DFT results

Q: What does GGA-PBEsol give for LiMgAs (Pnma)?
A: The unit cell volume is 234.7 Å³, the number of atoms in the cell is 12 and the volume per atom is 19.56 Å³.

Q: What does r²SCAN give for Mn2AlSi (Pmmm)?
A: The unit cell volume is 51.92 Å³, the number of formula units Z is 1 and the volume per atom is 12.98 Å³.

Task: estimate the GGA-PBEsol result for zirconium nitride (P63/mmc, hexagonal).
Answer: unit cell volume (4 atoms) 47.20 Å³ and volume per atom 11.80 Å³

Q: What does PET-OMat-S (machine-learned potential) give for Zn5S2SeTe2 (C2/m)?
A: The unit cell volume (20 atoms) is 419.7 Å³ and the volume per atom is 20.99 Å³.